## CrAsS3 (Pnma), 600 K
r²SCAN+rVV10 results
frequency below which heat is carried in 100 nm grains (50%): 97 cm-1
frequency below which heat is carried in 100 nm grains (90%): 173 cm-1

## trigonal PtSe2(0001) on top of hexagonal NiAs(10-10)
r²SCAN+rVV10 results
work of separation: 0.41 J/m²
shortest distance across: 2.76 Å
contact potential: -0.15 eV

## HfCuSn (I4/mmm), Sb substituting for Sn, 1 in 10
hybrid DFT (HSE06) results
substitution energy: -0.44 eV

## Cd2Si2P3As (C2)
DFT-PBEsol results
calculated band gap: 1.17 eV

## tantalum(IV) iodide (P-1)
r²SCAN+rVV10 results
volume: 38.5 Å³/atom

## WFe3Co8Ga4 (P4/mmm)
DFT (r2SCAN) results
density: 9.67 g/cm³
energy above competing phases: 54 meV/atom
cohesive energy: 4.61 eV/atom
states at Fermi level: 0.29 per eV per atom

## SmOs2B2 (Fddd)
DFT (r2SCAN) results
mean interband ε2 from 800 to 2500 nm: 22

## NiHfCl6 (P-31c)
r²SCAN+U+rVV10 results
mean phonon frequency (Ni): 162 cm-1
mean phonon frequency (Hf): 118 cm-1
mean phonon frequency (Cl): 193 cm-1

## NaCSO3Cl3·H2O (P21/c)
r²SCAN+rVV10 results
exfoliation energy: 11.4 meV/Å²
exfoliation energy: 14 meV/atom
layer ionisation energy: 7.60 eV
layer electron affinity: 2.51 eV

## Y3Mg2TiS8 (R-3m), 600 K
DFT (r2SCAN) results
lattice thermal conductivity within one 100 nm grain (a): 2.3 W/(m K)
lattice thermal conductivity within one 100 nm grain (b): 2.3 W/(m K)
lattice thermal conductivity within one 100 nm grain (c): 2.1 W/(m K)

## HgIn (R-3m)
DFT (r2SCAN) results
colour CIELAB (L*): 88
colour CIELAB (a*): 3
colour CIELAB (b*): -5
colour CIELAB (C*): 6

## Ba2Sr6Ni (Fm-3m)
r²SCAN+rVV10 results
remark: the magnetic order is undecided
magnetic moment: 0.04 μB/atom

## Sc2CrTeO8 (Cmmm)
DFT (r2SCAN) results
remark: without LO-TO splitting
highest zone-center phonon: 787 cm-1

## CsCo24Ge26 (C2)
DFT (r2SCAN) results
formation energy: -0.01 eV/atom

## Mg2GaCrN4 (Pmn21)
DFT (r2SCAN) results
effective density of valence states at 300 K: 3.3e+20 per cm³
distance to the next valence band of its spin: 0.00 eV
distance to the valence top of the other spin: 1.54 eV

## Ir2RhAg (Pmm2)
DFT-PBEsol results
density of states within about 0.2 eV of the Fermi level: 1.045 states/eV per atom
mean Fermi velocity: 3.492 10⁵ m/s
shear modulus (Hill average): 125.3 GPa
Young's modulus (Hill average): 324.3 GPa
Drude plasma energy (mean over directions): 5.698 eV
resistivity times mean free path, ρλ (mean over directions): 7.231 10⁻¹⁶ Ω m²